We ran DFT-r2SCAN on monoclinic SnYI₅ (space group C2/m, no. 12) and found that its net moment per formula unit is 0.00 μB.

We ran DFT-r2SCAN on orthorhombic NiPt₂Mn₃Fe₂ (space group Amm2, no. 38) (remark: another spin order may be lower) and found that its net moment per formula unit is 16.89 μB.

We ran DFT-r2SCAN on Fe2P2N3Br3 (space group P1) and found that its net moment per formula unit is 0.00 μB.

We ran DFT-r2SCAN on rhombohedral W₃BeN₆ (space group R3m, no. 160) and found that its net moment per formula unit is 0.00 μB.